Simulation summary

CuAu3Ga2Al2Te8 in P-4, temperature: 900, bands: hse06, doping: 19 by Boltzmann transport with scattering in proportion to the density of states (r²SCAN's bands fitted to HSE06's, with spin-orbit coupling) → n-type Seebeck coefficient S (10¹⁹ cm⁻³, 900 K, DOS-proportional scattering) -86 uV/K, Seebeck coefficient at 900 K and a hole concentration of 10¹⁹ cm⁻³ (scattering rate proportional to the DOS) 286 uV/K